Computed values

hybrid DFT (HSE06) run on SrSbO3 (P2_1/c) finished: calculated electronic band gap = 2.0 eV
r2SCAN+U run on LiVF4 (P2_1/c) finished: E above hull = 0.0 meV/atom, density = 3.41 g/cm^3
r2SCAN+rVV10 run on C6H22N4OS3Sn (P-1) finished: calculated smallest direct gap including spin–orbit coupling (SOC) = 3.39 eV
DFT (LDA) run on Ta5Nb4 (I4/mmm) finished: mean density of states in a window of roughly ±0.2 eV centred on E_F = 1.400 states/eV per atom
DFT (r2SCAN) run on Nb3Pd, thin (010)-oriented layer, roughly 9 Å in thickness, a {110} face of the cubic parent, outermost niobium substituted with vanadium (remark: doubtful) finished: magnetic moment per atom = 0.5 μB/atom
hybrid DFT (HSE06) run on CuAsO4 (C2/m), Cl-for-O substitution (Cl_O), 4i Wyckoff site with reduced coordinates (0.15, 0, 0.59) (remark: further charges may be stable) finished: charge-state transition level (+/0) referenced to the VBM = 1.02 eV, donor ionization energy (+/0) = 1.13 eV
TM run on Ca2Au2AsP (Cm) finished: mean density of states in a window of roughly ±0.4 eV centred on E_F = 0.250 states/eV per atom, energy relative to the composition-weighted average of CaAuAs and CaAuP in their P-6m2 forms = 0.145 meV/atom
DFT (r2SCAN) run on PbYCuO3 (Cmcm) finished: m*_DOS (electrons) = 4.7 m_0, effective density of states in the conduction band at 300 K = 2.5e+20 cm⁻³, energy distance from the lowest conduction band to the next = 0.00 eV, hole mass = 1.4 m_0, m_dh* = 3.8 m_0, valence-band effective DOS at 300 K = 1.9e+20 cm⁻³
r2SCAN+rVV10 shifted to the HSE06 gap run on KLiPbS2 (C2/m) finished: index of refraction at 39° to the a-axis for a wavelength of 589 nm = 2.37, refractive index for 589 nm light polarised parallel to the b-axis = 2.41, refractive index (589 nm, 32° from c) = 2.44
hybrid DFT (HSE06) run on Ca2WO5(20-1) surface (C2), terminated by Ca over O, from the bulk band edges finished: surface electron affinity χ = 1.2 eV
DFT (r2SCAN) run on Hf3Fe2In3 (P-62m) finished: reflectance at 450 nm = 52 %, reflectance at 550 nm = 48 %, reflectance at 633 nm = 55 %, reflectance at 650 nm = 55 %
DFT (r2SCAN) run on LiGdAuAl (F-43m) finished: E above hull = 11 meV/atom, cohesive energy E_c = 3.77 eV atom⁻¹, density = 8.53 g/cm^3, SOC-corrected formation energy = -0.639 eV atom⁻¹
DFT (r2SCAN) run on CuRuF5 (Imm2) finished: magnitude of e²qQ/h at the Ru site = 125 MHz, position of the highest-frequency peak in the ruthenium NQR spectrum = 35.8 MHz
r2SCAN+rVV10 run on CuGaTe0.5Se1.5 (I-42d), random mixed crystal finished: ⟨d_NN(Cu–Te)⟩ = 2.53 Å, ⟨d_NN(Cu–Se)⟩ = 2.41 Å, ⟨d_NN(Ga–Te)⟩ = 2.59 Å, ⟨d_NN(Ga–Se)⟩ = 2.44 Å
DFT (r2SCAN) run on ScHfNb2C4 (R3m) finished: magnitude of e²qQ/h at the Hf site = 409 MHz, position of the highest-frequency peak in the hafnium NQR spectrum = 87.6 MHz
SevenNet-0 (machine-learned potential) run on CaMgIn2 (Fm-3m) (remark: without LO-TO splitting) finished: ω_max(Γ) = 160 1/cm
DFT (r2SCAN) run on PuNiP (P63/mmc) finished: V/N = 17 Å^3/atom
DFT (r2SCAN) run on ZrZnGa (P6_3/mmc) finished: Zr 4d PDOS per atom integrated over occupied states = 3.3, centre of gravity of the occupied Zr 4d states with respect to the Fermi energy = -2.10 eV, Zn 3d PDOS per atom integrated over occupied states = 9.9, centre of gravity of the occupied Zn 3d states with respect to the Fermi energy = -7.70 eV, Ga 4s PDOS per atom integrated over occupied states = 1.2, centre of gravity of the occupied Ga 4s states with respect to the Fermi energy = -7.24 eV
HSE06 + spin-orbit coupling run on Hg2BeTe3 (Cmc21), electrons finished: maximum PF/τ at 300 K = 2.7 ×10¹⁰ W/(m K² s), maximum PF/τ at 600 K = 12 ×10¹⁰ W/(m K² s), maximum PF/τ at 900 K = 29 ×10¹⁰ W/(m K² s)
DFT (r2SCAN) run on Ta5B6 (Cmmm), dilute Si solute (remark: it replaces B; with a chemical potential of -0.49 eV for the replaced atom) finished: ΔH_sol (elemental solute reference) = 1.49 eV
r2SCAN+U+rVV10 run on CsSrMnBr5 (C2/c) finished: saturation magnetisation μ_0M_s = 0.19 T
r2SCAN+rVV10 run on NaTmS2(10-14)/BaMg2Sb2(0001) junction finished: work of separation per unit area = 0.79 J m⁻², smallest cross-interface atomic separation = 2.54 Å, interface dipole potential = -0.62 eV
r2SCAN and HSE06 run on CaCoOS (P6_3mc) finished: electronic dielectric constant = 4.72, ε_ionic = 4.86, refractive index n = 2.17, n_max − n_min = 0.173, below-bandgap Fresnel reflectance = 0.137, electronic polarizability = 8.79 Å³ per formula unit
DFT (r2SCAN) run on La2Rh4PtB4 (Fmmm) finished: ⟨q_Bader⟩(La) = 1.56 e, ⟨q_Bader⟩(Rh) = -0.45 e, ⟨q_Bader⟩(Pt) = -0.88 e, ⟨q_Bader⟩(B) = -0.11 e
r2SCAN+rVV10 run on MoGeO2 (P3m1) finished: V/N = 12 Å^3/atom
r2SCAN + spin-orbit coupling run on SrAl2Si2 (P-3m1) (remark: The undoped crystal's own electrons and holes change the coefficient by 10 μV/K or more up to 10²⁰ per cm³ at 300 K, up to 10²⁰ at 600 K and up to 10²¹ at 900 K, and the second set's often at heavier doping and lower temperature too. Those values, of which some even have their sign reversed, hang on the overlap, and on giving electrons and holes the same relaxation time. r2SCAN can close a real gap. HSE06 gives these bands no gap) finished: 300 K intrinsic carrier concentration = 1.5e+20 cm⁻³, 600 K intrinsic carrier concentration = 1.8e+20 cm⁻³, 900 K intrinsic carrier concentration = 2.4e+20 cm⁻³
DFT (r2SCAN) run on La2CoSi3 (P6/mmm), (20-21) surface, ending in CoSi3 over 4 La finished: average surface stress (f_xx + f_yy)/2 (positive in tension) = 1.0 N/m
r2SCAN+rVV10 run on Y2BiO2(101)/magnesium telluride (10-10) junction finished: smallest cross-interface atomic separation = 1.95 Å, interface dipole potential = -2.12 eV
r2SCAN+U run on MnZrO3 (R-3) finished: density = 5.23 g/cm^3, energy relative to competing phases = 40 meV/atom
r2SCAN+rVV10 shifted to the HSE06 gap run on CsAcSnS3 (P2_1/m) finished: refractive index n (λ → ∞) = 2.33, electronic dielectric constant = 5.45, refractive index at a wavelength of 589 nm = 2.52, long-wavelength refractive-index anisotropy = 0.362, 589 nm birefringence = 0.828, lowest photon energy with direct absorption coefficient α_dir ≥ 1 μm⁻¹ = 1.82 eV
r2SCAN + spin-orbit coupling run on K2CaV2O7 (P-1), electrons (remark: The electrons are so heavy that they may hop rather than move in bands, which the calculation assumes) finished: maximum PF/τ at 300 K = 3.4 ×10¹⁰ W/(m K² s), maximum PF/τ at 600 K = 3.2 ×10¹⁰ W/(m K² s), maximum PF/τ at 900 K = 2.7 ×10¹⁰ W/(m K² s)
DFT (r2SCAN) run on Ti2Nb3C (P-1) finished: magnetic moment per atom = 0.0 μB/atom